We ran r2SCAN on Gd₃BiTa₁₂O₃₆ (#8) and found that its formation enthalpy is -3.17 eV per atom.

We ran r2SCAN on MgIn (#8) and found that its formation enthalpy is -0.09 eV per atom.